When CoSc2SnO6 (R3) is calculated with DFT-HSE06, the calculated minimum vertical gap between the valence and conduction bands is 4.18 eV and the calculated Eg^SOC is 4.15 eV. When ordered Hf1.5Zr1.5In (Pmmm) is calculated with DFT-r2SCAN, the worst-axis ρ0λ is 17.4 ×10⁻¹⁶ Ω m².